Computed values

Within DFT-r2SCAN, Cs2RbKClF3 [Pm] is found to have a volume of the unit cell of 220.9 Å³, a number of atoms in the cell of 8 and a volume per atom of 27.61 Å³.